{"formula": "Si2CN4", "sg": "Aea2", "xc": "SOGGA11-X", "calculated widest band gap in the vicinity of the Fermi level [eV]": 7.889, "calculated E_gap (HOMO-LUMO) [eV]": 7.889}
{"formula": "AlNaP₂Se₆", "case": "point defect Al_{Na}⁰ in a sheet, 40-atom host supercell", "xc": "HISS", "calculated widest band gap in the vicinity of the Fermi level [eV]": 2.632}
{"formula": "RbBC₄N₄", "sg": "#88", "case": "point defect Ge_{B}, 1-in-4 replacement", "xc": "HSE06", "remark": "doubtful: the cell's symmetry or starting geometry may have kept it from a lower structure", "calculated widest band gap in the vicinity of the Fermi level [eV]": 5.245, "calculated E_gap (HOMO-LUMO) [eV]": 1.197, "maximum site-projected spin moment [μ_B]": 0.078}
{"formula": "MoSTe", "sg": "Pnma", "case": "P substituting for S, 1 in 8", "xc": "r2SCAN+rVV10", "remark": "doubtful: the moment doesn't fit the electron count, so bands are partly filled on this k-mesh", "calculated widest band gap in the vicinity of the Fermi level [eV]": 0.324, "calculated E_gap (HOMO-LUMO) [eV]": 0.000}